BaRh2GaP [Fmm2, no. 42] / PBEsol / conventional cell volume: 396.8 Å³ / number of atoms in the cell: 20
SrCaNCl [R3m, no. 160] / r2SCAN / conventional cell volume (hexagonal axes, 12 atoms): 250.9 Å³
Ca2AsI [P3m1, no. 156] / PET-MAD-S 1.6 (machine-learned potential) / conventional cell volume (Z = 1): 137.7 Å³ / volume per atom: 34.41 Å³
CaNiCuSi2 [I-4m2, no. 119] / PBEsol / conventional cell volume: 152.9 Å³ / number of formula units Z: 2
Au6InSb [Pmm2, no. 25] / PET-MAD-S 1.6 (machine-learned potential) (remark: doubtful: it relaxed to a cell whose proportions differ from the given one's by over 8%) / conventional cell volume: 154.0 Å³ / number of formula units Z: 1
cesium thallium trichloride [I4/m, no. 87] / r2SCAN+rVV10 / conventional cell volume (20 atoms): 670.0 Å³ / volume per atom: 33.50 Å³
ordered Ge0.875Sn0.125 [Amm2, no. 38] / r2SCAN+D3(BJ) / conventional cell volume: 385.3 Å³ / number of atoms in the cell: 16
Chevrel-phase PuMo6Se8 / r2SCAN / conventional cell volume (hexagonal axes, Z = 3): 937.3 Å³
Ag2ZnSiS4 [I-42m] / PET-OMat-S (machine-learned potential) / conventional cell volume (16 atoms): 340.4 Å³
CoAl2TeO8 [Cmmm, no. 65] / HSE06 / conventional cell volume: 224.2 Å³ / number of atoms in the cell: 24 / volume per atom: 9.342 Å³
TiNb5CrWC4 [Pm, no. 6] / PBEsol / conventional cell volume: 154.6 Å³ / number of formula units Z: 1
Sc4AsSe2S [P2/m, no. 10] / r2SCAN / conventional cell volume (8 atoms): 158.2 Å³
Cs3Au3P2 [R-3m, no. 166] / r2SCAN+rVV10 / conventional cell volume (hexagonal axes, Z = 3): 749.0 Å³ / volume per atom: 31.21 Å³
TiSnS4 [Imma] / PBEsol / conventional cell volume: 508.5 Å³ / number of atoms in the cell: 24
InGa2AlO6 [P1, no. 1] / LDA / conventional cell volume: 107.5 Å³ / number of formula units Z: 1 / volume per atom: 10.75 Å³
zinc-blende mercury telluride / Stillinger-Weber (force field) / conventional cell volume (8 atoms): 269.6 Å³
RbC [Immm, no. 71] / MACE-MPA-0 (machine-learned potential) / conventional cell volume: 234.8 Å³ / number of atoms in the cell: 8
MgAuGa2 [P-3m1, no. 164] / r2SCAN / conventional cell volume (8 atoms): 153.4 Å³ / volume per atom: 19.18 Å³
Cd2Si3Se7S [Cm, no. 8] / r2SCAN / conventional cell volume: 782.6 Å³ / number of atoms in the cell: 26 / volume per atom: 30.10 Å³
TaRu [P4/mmm] / PBE / conventional cell volume (Z = 1): 31.79 Å³
Nb4C2SeSTe2 [Cm] / HSE06+D3(BJ) / conventional cell volume: 333.9 Å³ / number of atoms in the cell: 20 / volume per atom: 16.70 Å³
olivine lithium nickel phosphate / optB86b-vdW / conventional cell volume (Z = 4): 274.1 Å³ / volume per atom: 9.790 Å³
TiPd2Au [P4/mmm, no. 123] / r2SCAN / conventional cell volume: 63.16 Å³ / number of atoms in the cell: 4 / volume per atom: 15.79 Å³
Ba3Ca2Mg7 [R-3m, no. 166] / r2SCAN / conventional cell volume (hexagonal axes): 1271 Å³ / number of atoms in the cell: 36